tetragonal NaSn<sub>5</sub> in P-42<sub>1</sub>m, no. 113 by r2SCAN meta-GGA => E<sub>hull</sub> 26 meV/atom, cohesive energy of the solid 2.97 eV/atom, density of states at the Fermi level 0.16 per eV per atom, band value of the electronic specific heat coefficient 2.28 mJ/(mol K²), density 5.68 g/cm³, ΔE<sub>f</sub> with SOC -0.072 eV/atom
tetragonal Rh<sub>4</sub>AuZn<sub>5</sub> in P4/mmm, no. 123 by r2SCAN meta-GGA => E<sub>hull</sub> 21 meV/atom, cohesive energy of the solid 3.68 eV/atom, density of states at the Fermi level 0.34 per eV per atom, band value of the electronic specific heat coefficient 8.0 mJ/(mol K²), density 11.32 g/cm³, ΔE<sub>f</sub> with SOC -0.421 eV/atom